Simulation summary

AgPS (Pnma) by r2SCAN+U → ρ 4.55 g/cm^3, energy above the lowest-energy combination of other phases 35 meV per atom
NaPaNp₂O₈ (C2) by r2SCAN shifted to the HSE06 gap → refractive index in the long-wavelength limit 2.20, high-frequency dielectric constant ε∞ 4.82, n(589 nm) 2.26, birefringence Δn at long wavelengths 0.338, birefringence at a wavelength of 589 nm 0.362, Abbe's number 24
ScInCrF₆ (C2) by r2SCAN+U → spontaneous magnetization 0.29 T
Mg₈ZnN₆ (P6₃/mcm) by HSE06 hybrid DFT → calculated minimum vertical gap between the valence and conduction bands 2.20 eV, ρ 3.08 g/cm^3, energy above the lowest-energy combination of other phases 53 meV per atom
Pd₂Cu₃Ag (P4/mmm) by r2SCAN meta-GGA → nearest-neighbour bond length d(Pd–Cu) 2.57 Å, nearest-neighbour bond length d(Cu–Ag) 2.65 Å
CsNaLiSb (P2₁/m) by r2SCAN+rVV10 shifted to the HSE06 gap → refractive index in the long-wavelength limit 2.54, high-frequency dielectric constant ε∞ 6.44, n(589 nm) 3.18, birefringence Δn at long wavelengths 0.082, birefringence at a wavelength of 589 nm 0.366, energy at which direct absorption first reaches 1 per micrometre 1.60 eV
alpha-zinc pyrovanadate, conduction-band electrons by HSE06+SOC → maximum power factor divided by relaxation time at 300 K 13 ×10¹⁰ W/(m K² s), maximum power factor divided by relaxation time at 600 K 19 ×10¹⁰ W/(m K² s), maximum power factor divided by relaxation time at 900 K 20 ×10¹⁰ W/(m K² s)
LaScPd2Ga2 (P-3m1), (10-10) surface, 15.4 Å film by vdW-DF → calculated band gap 0.0 eV
TaO (Fm-3m) by r2SCAN meta-GGA → cell length a 4.473 Å, ρ 14.62 g/cm^3, average nearest-neighbor distance 2.237 Å, mean nearest-neighbour (NN) distance of oxygen for a coordination number of 6 2.237 Å [measured: a = 4.43 Å (rock-salt)]
ordered Sr₀.₅Ca₁.₅Cu (C2/m) by r2SCAN meta-GGA → EFG tensor eigenvalue Vzz for Sr -2.81 ×10²¹ V/m², asymmetry parameter η of the Sr EFG tensor 0.35, abs(CQ) for Sr 20.7 MHz, highest Sr NQR frequency 3.42 MHz
Ti₃Ta₂MoB₄ (Amm2) by r2SCAN meta-GGA → stiffness coefficient c11 436 GPa, stiffness coefficient c12 136 GPa, stiffness coefficient c13 132 GPa, stiffness coefficient c22 472 GPa, stiffness coefficient c23 131 GPa, stiffness coefficient c33 427 GPa
iridarsenite (iridium diarsenide) by r2SCAN meta-GGA → high-frequency dielectric constant ε∞ 18.2, ionic permittivity 6.32, refr. index 4.26, Δn 0.239, normal-incidence reflectance below the band gap 0.384, electronic polarizability 10.8 Å³ per formula unit